We ran r2SCAN+rVV10 on orthorhombic BaGdCuSe3 (space group Cmcm, No. 63) and found that its rms displacement at 298 K (Ba, a) is 0.087 Å, its rms displacement at 298 K (Ba, b) is 0.102 Å, its rms displacement at 298 K (Ba, c) is 0.135 Å, its rms displacement at 298 K (Gd, a) is 0.084 Å, its rms displacement at 298 K (Gd, b) is 0.099 Å and its rms displacement at 298 K (Gd, c) is 0.085 Å. We ran MACE-MPA-0 (machine-learned potential) on trigonal SrInSiH (space group P3m1, No. 156) and found that its bulk modulus is 52 GPa. When orthorhombic ScMnCo (space group Imma, No. 74) is calculated with r2SCAN meta-GGA, the shear modulus is 55.8 GPa, the Young's modulus is 142 GPa, the Poisson ratio is 0.28, the density is 5.85 g/cm³, the hydrostatic bulk modulus is 105 GPa and the universal anisotropy index is 0.63. We ran revTPSS on Mn7SiO12 (space group I41/acd) and found that its lattice constant a is 9.464 Å and its lattice constant c is 18.651 Å. In the lab, it shows a = 9.44, c = 18.76 Å (braunite). We ran r2SCAN meta-GGA on NbO2 (space group Pbca) and found that its mean Bader charge (Nb) is 2.50 e and its mean Bader charge (O) is -1.25 e. We ran r2SCAN meta-GGA on orthorhombic Hf6ZrNb (space group Amm2, No. 38) and found that its states at the Fermi level per eV per atom of its element (Hf 5d) is 0.68, its states at the Fermi level per eV per atom of its element (Zr 4d) is 0.81 and its states at the Fermi level per eV per atom of its element (Nb 4d) is 0.97. When triclinic C11H12F6 (space group P-1, No. 2) is calculated with r2SCAN meta-GGA, the r2SCAN gap without the coupling is 3.89 eV. We ran r2SCAN+U on orthorhombic Li2ZnTiO4 (space group Pmn2_1, No. 31) (temperature: 300) and found that its lattice thermal conductivity in its best direction at 300 K by the Boltzmann equation in r2SCAN+U is 18.33 W/(m K), its mean lattice thermal conductivity with one isotope of each element at 300 K by the Boltzmann equation in r2SCAN+U is 14.63 W/(m K), its share of the heat-carrying phonons' scattering that is by four-phonon collisions at 300 K by the Boltzmann equation in r2SCAN+U is 5.5 %, its free path beyond which half of the heat is carried at 300 K by the Boltzmann equation in r2SCAN+U is 68.3 nm, its lattice thermal conductivity along a at 300 K by the Boltzmann equation in r2SCAN+U is 18.33 W/(m K) and its lattice thermal conductivity along b at 300 K by the Boltzmann equation in r2SCAN+U is 9.50 W/(m K). We ran r2SCAN meta-GGA on niningerite (MgS) and found that its isochoric specific heat at 298 K is 0.796 J/(g K). We ran r2SCAN meta-GGA on orthorhombic Ce3Ni2Sn7 (space group Cmmm, No. 65) and found that its states at the Fermi level per eV per atom of its element (Ce 5d) is 0.39, its states at the Fermi level per eV per atom of its element (Ce 4f) is 0.53, its states at the Fermi level per eV per atom of its element (Ni 3d) is 0.31, its states at the Fermi level per eV per atom of its element (Sn 5s) is 0.038 and its states at the Fermi level per eV per atom of its element (Sn 5p) is 0.18. When an arsenic dopant on a tellurium site (site 1 of 7) in trigonal ordered WS0.25Te1.75 (space group P3m1, No. 156) (on 1 of 28 sublattice sites) is calculated with HSE06 hybrid DFT, the calculated gap between filled and empty levels is 0.143 eV and the largest spin moment on one atom is 0.185 μB. When tetragonal Ti5Al2Sn (space group I4/mmm, No. 139) is calculated with r2SCAN meta-GGA, the unscreened plasma energy of free electrons is 2.74 eV, the least unscreened plasma energy over polarisations is 2.21 eV, the lowest plasmon is 16.86 eV, the plasmonic quality −ε1/ε2 at 633 nm is 0.08, the sunlight absorbed by an opaque piece is 42 % and the daylight through a 10 nm film is 25 %.